Simulation summary

Bi1 Nb1 O5 (P4/n) / PBEsol (remark: doubtful: the gap is so narrow that the bands may be inverted) / mean electron effective mass: 0.42 electron masses